Calculated properties

When MoHfTe₂S₂ [P3̄m1] (temperature: 300, bands: hse06, doping: 20) is calculated with Boltzmann transport at a constant relaxation time (r2SCAN's bands fitted to HSE06's, with spin-orbit coupling), the thermopower at room temperature for electron doping of 10²⁰ cm⁻³ within the constant scattering time approximation is -156 μV/K, the n-type conductivity mass at room temperature and a doping level of 10²⁰ cm⁻³ is 0.64 m₀, the complexity factor (n-type, 10²⁰ carriers/cm³, 300 K) is 4.1, the peak thermoelectric power factor (PF) for electrons at room temperature with a constant relaxation time of 10 fs is 13.9 μW/(cm K²), the best-axis power factor S²σ at optimal electron doping at room temperature for a relaxation time of 10 fs is 20.9 μW/(cm K²) and the peak σS² along the most favorable axis relative to σS² along the least favorable axis at equal n-type doping (300 K) is 1000.
When HfMoTe2SeS [P-3m1] (temperature: 300, doping: 20) is calculated with a constant relaxation time in r2SCAN with spin-orbit coupling, the thermopower at room temperature for electron doping of 10²⁰ cm⁻³ within the constant scattering time approximation is -107 μV/K and the p-type Seebeck coefficient S (CRTA, p = 10²⁰ cm⁻³, T = 300 K) is -47 μV/K.